- Ga4Sb3P (P-43m): LDA volume of the unit cell 204.7 Å³, number of formula units Z 1
- Mg2Cu2BiSb (P-4m2): BEEF-vdW volume of the unit cell 261.3 Å³, number of atoms in the cell 12, volume per atom 21.77 Å³
- UInBa2S6 (P2_1/c): r2SCAN volume of the unit cell 529.4 Å³, number of atoms in the cell 20, volume per atom 26.47 Å³
- PdCaH (P4/mmm): r2SCAN volume of the unit cell 45.63 Å³, number of formula units Z 1
- cubic perovskite CdCsF3 (Pm-3m): WC volume of the unit cell (5 atoms) 88.75 Å³, volume per atom 17.75 Å³
- Rh2Ru4MoW (Amm2): r2SCAN volume of the unit cell (16 atoms) 223.8 Å³
- AlN (Fm-3m): SCAN volume of the unit cell 65.83 Å³, number of atoms in the cell 8
- ZnAu2GeSe4 (Pmn2_1): r2SCAN volume of the unit cell 400.9 Å³, number of formula units Z 2
- CdMg4S5 (I-4m2): r2SCAN volume of the unit cell 464.0 Å³, number of formula units Z 2, volume per atom 23.20 Å³
- Ni2RuW (I-4m2): MS-B86bl volume of the unit cell (8 atoms) 100.2 Å³, volume per atom 12.52 Å³
- Cs3Ba (Fm-3m): PET-OMat-S (machine-learned potential) volume of the unit cell (Z = 4) 1561 Å³
- PuBe2TlF8 (R-3): r2SCAN volume of the unit cell (hexagonal axes) 539.6 Å³, number of formula units Z 3
- Ru2CaGeN (Cmcm): r2SCAN volume of the unit cell 308.6 Å³, number of atoms in the cell 20, volume per atom 15.43 Å³
- Ag4Pd2Ti (C2/m): EAM (force field) (remark: doubtful: it relaxed to a cell whose proportions differ from the given one's by over 8%) volume of the unit cell (Z = 2) 230.6 Å³
- ReTi2 (P-3m1): r2SCAN volume of the unit cell 46.95 Å³, number of atoms in the cell 3
- In3AlO6 (Ia-3): r2SCAN volume of the unit cell 953.6 Å³, number of atoms in the cell 80, volume per atom 11.92 Å³